compound, space group, method, remark, magnetic moment [μB/formula unit]
monoclinic KEuSiS4, "P2_1, no. 4", LAK, -, 6.00
orthorhombic VCo6Al5, "Cmmm, no. 65", r²SCAN, -, 0.00
monoclinic Sr2ZnO3, "C2/c, no. 15", HSE, -, 0.00
ErPtBi, F-43m, SOGGA11, another spin order may be lower, 2.76
orthorhombic RuSb, "Pnma, no. 62", GGA-PBEsol, -, 0.00
monoclinic NaAg3Bi2O6, "C2/c, no. 15", r²SCAN, -, 0.00
Hf2Nb3Sn2C4, P-3m1, r²SCAN, -, 0.00
LaAgOTe, P4/nmm, r²SCAN, -, 0.00
orthorhombic CrCu5, "Cmmm, no. 65", r²SCAN, not the ground state, 4.08
tetragonal Pt3Ge, "I4/mcm, no. 140", r²SCAN, -, 0.00
hexagonal Zr5Ga3Si, "P6_3/mcm, no. 193", r²SCAN, -, 0.00
rhombohedral HgW2Te4, "R-3m, no. 166", r²SCAN+rVV10, -, 0.00